{"formula": "Bi4TeY5", "sg": "I4/m", "xc": "Eliashberg theory (on r2SCAN's linear response, with PBEsol's spin-orbit correction)", "Sommerfeld constant from r2SCAN with any spin-orbit coupling correction included [mJ/(mol K²)]": 7.30, "anisotropic Migdal–Eliashberg critical temperature Tc (r²SCAN, SOC-corrected where applicable) [K]": 0.0, "EPC constant λ": 0.18, "isotropic Eliashberg Tc [K]": 0.0, "electron–phonon coupling constant times mean square phonon energy (r2SCAN, including any spin–orbit correction) [meV²]": 39, "logarithmic average phonon frequency ω_log in r2SCAN, including any spin-orbit correction [meV]": 13.1}
{"formula": "Ga6La2Sr", "sg": "P6/mmm", "xc": "r2SCAN with the coupling to phonons", "Sommerfeld constant from r2SCAN with any spin-orbit coupling correction included [mJ/(mol K²)]": 17.32}
{"formula": "N4Zr5", "sg": "I4/m", "case": "spin-orbit: if heavy", "xc": "r2SCAN with the coupling to phonons", "Sommerfeld constant from r2SCAN with any spin-orbit coupling correction included [mJ/(mol K²)]": 20.02}
{"formula": "As2CaZr", "sg": "R-3m", "xc": "r2SCAN with the coupling to phonons", "Sommerfeld constant from r2SCAN with any spin-orbit coupling correction included [mJ/(mol K²)]": 1.31}
{"formula": "Nb5As4", "sg": "I4/m", "xc": "r2SCAN with the coupling to phonons", "Sommerfeld constant from r2SCAN with any spin-orbit coupling correction included [mJ/(mol K²)]": 9.27}
{"formula": "Cu2NiZn", "sg": "P4/mmm", "xc": "r2SCAN with the coupling to phonons", "Sommerfeld constant from r2SCAN with any spin-orbit coupling correction included [mJ/(mol K²)]": 2.54}
{"formula": "CuAs", "sg": "P63/mmc", "xc": "r2SCAN with the coupling to phonons", "Sommerfeld constant from r2SCAN with any spin-orbit coupling correction included [mJ/(mol K²)]": 3.77}